Computed values

With r²SCAN, we obtain for CrPd6Te2 (space group I4mm) a unit cell volume (Z = 2) of 330.3 Å³ and a volume per atom of 18.35 Å³.
With r²SCAN, we obtain for orthorhombic calcium hafnate a unit cell volume of 253.8 Å³ and a number of formula units Z of 4.